r²SCAN+rVV10 predicts that MnCoP (space group P4/nmm) has a conventional cell volume (6 atoms) of 68.34 Å³.
DFT (PBEsol) predicts that AgAlS2 (space group R3m) has a conventional cell volume (hexagonal axes, 12 atoms) of 215.7 Å³.
MACE-MPA-0 (machine-learned potential) predicts that Cs2Mg2KTlTe4 (space group Cm) has a conventional cell volume of 871.4 Å³, a number of atoms in the cell of 20 and a volume per atom of 43.57 Å³.
hybrid DFT (HSE06) predicts that Mg2CrV6O12 (space group Cc) has a conventional cell volume of 900.5 Å³, a number of formula units Z of 4 and a volume per atom of 10.72 Å³.
hybrid DFT (HSE06) gives BaCuSF (space group P4/nmm) a conventional cell volume (Z = 2) of 153.6 Å³.
DFT (r2SCAN) predicts that TiNbZn6 (space group P4/mmm) has a conventional cell volume (8 atoms) of 117.7 Å³ and a volume per atom of 14.72 Å³.
r²SCAN+U predicts that SrMnTc2O6 (space group Imm2) has a conventional cell volume (20 atoms) of 233.8 Å³.
r²SCAN+rVV10 predicts that chalcopyrite ZnSnP2 has a conventional cell volume (16 atoms) of 357.8 Å³.